CrB-type TaB, partner: GaN(10-10)
functional: r2SCAN+rVV10 with HSE06's edges
ΦBn at the GaN(10−10) interface (r2SCAN+rVV10, HSE06 band edges): 1.22 eV
hole barrier height Φh of the Schottky contact to GaN(10−10), calculated with r2SCAN+rVV10 and HSE06 band-edge positions: 2.03 eV